Simulation summary

Q: What does DFT-r2SCAN give for Mo2CrGa in Ama2?
A: The E_f is -0.05 eV per atom.

Q: What does DFT-r2SCAN give for Ca2ScNi9 in #166?
A: The local magnetic moment on Ca is -0.05 μ_B and the local magnetic moment on Sc is -0.11 μ_B.

Q: What does r2SCAN+rVV10 with HSE06 band edges give for FePt(001) [P4/mmm]/SrTiO3(100) [Pm-3m] (remark: this method failed a lab check: a barrier's change between two metals on one substrate)?
A: The electron injection barrier is 0.722 eV and the hole injection barrier is 2.61 eV.

Q: What does DFT-r2SCAN give for PdGeIrO6 in #163?
A: The magnitude of the Pd spin magnetic moment with spin-orbit coupling is 0.22 μ_B, the magnitude of the Ir spin magnetic moment with spin-orbit coupling is 0.42 μ_B and the total spin mag. moment incl. SO coupling is 0.79 μB per formula unit.

Task: estimate the DFT-r2SCAN result for Pt5AuZn2 in Pbam.
Answer: lightness (L*) 86, CIELAB a* -6, b* coordinate in CIELAB colour space 6 and chroma in the CIE L*a*b* colour space 9

Task: estimate the DFT-PBEsol result for CaZnVO4 in #74.
Answer: magnetic moment per atom 0.14 μB/atom

Q: What does r2SCAN+SOC give for electrons as charge carriers in MgPtF6 in #148 (remark: The electrons are so heavy that they may hop rather than move in bands, which the calculation assumes)?
A: The Seebeck coefficient at 600 K and a carrier concentration of 1e+18 cm⁻³ is -838 uV/K, the Seebeck coefficient at 600 K and a carrier concentration of 1e+19 cm⁻³ is -640 uV/K, the Seebeck coefficient at 600 K and a carrier concentration of 1e+20 cm⁻³ is -441 uV/K and the Seebeck coefficient at 600 K and a carrier concentration of 1e+21 cm⁻³ is -243 uV/K.

Q: What does DFT-r2SCAN give for SrRh6As4 in #187?
A: The ε″ (interband, 3 eV) is 14 and the ε″ (interband, 5 eV) is 7.6.

Q: What does evGW@r2SCAN give for LaAgSeSO8 in #156?
A: The theoretical minimum direct band gap is 7.230 eV.

Q: What does DFT-r2SCAN give for Sc2MgSiC in #123?
A: The volume per atom is 16.8 Å3/atom.

Q: What does DFT-r2SCAN give for Ge4Si5C3 in #6 (at 8 gigapascals)?
A: The volume per atom is 15.0 Å3/atom.

Task: estimate the r2SCAN+U result for BaSr2CoO5 in #140.
Answer: size of the Sr NMR quadrupolar coupling CQ 56.2 MHz, max. NQR freq. (Sr) 9.32 MHz, cobalt electric field gradient (Vzz) -2.55 ×10²¹ V/m², asymmetry parameter η of the Co EFG tensor 0.00, size of the Co NMR quadrupolar coupling CQ 25.9 MHz and max. NQR freq. (Co) 5.56 MHz

Task: estimate the r2SCAN+SOC result for the (100) face of Hf2Zr2CN in #65 (11.3 Å slab).
Answer: work function Φ 3.47 eV

Task: estimate the r2SCAN+rVV10 with HSE06 band edges result for Nb3S4(10-10) [P63/m]/OsAl2(001) [I4/mmm] (remark: this method failed a lab check: a barrier's change between two metals on one substrate).
Answer: electron injection barrier 0.385 eV and hole injection barrier 0.650 eV

Task: estimate the r2SCAN+rVV10 result for the random-alloy phase of Ti3Te3Se in #12.
Answer: average magnitude of the local Ti spin moment (atomic spheres) 0.79 μ_B

Task: estimate the PBEsol+DMFT result for the (001) surface of NiVO4 in C2/m (12.0 Å film).
Answer: largest screened d-shell local moment in the paramagnetic phase 1.154 μ_B and max. instantaneous d moment 1.489 μ_B